Computed values

According to r2SCAN, CaTaN2 (R-3m) has a minimum ħω_p over polarizations of 3.94 eV, a median-to-maximum ratio of the plasma frequencies along the three principal axes of 1, a total solar absorptance of a smooth, flat surface of 50 %, a T_vis (daylight, 200 nm thick film) of 1 %, a quasi-static Q_LSPR (−ε1/ε2) at 555 nm of 0.00 and a reflectance (555 nm) of 26 %.
At the PBEsol level, NaSc2ZrO2N2 (No. 166) (wavelength: 633, thickness: 10) shows a minimum ħω_p over polarizations of 0.35 eV, a median-to-maximum ratio of the plasma frequencies along the three principal axes of 1, a width of the transparency window above the lowest plasmon of 0.13 eV, a reflectance (633 nm) of 33 %, a quasi-static Q_LSPR (−ε1/ε2) at 633 nm of 0.00 and a CIELAB lightness of 62.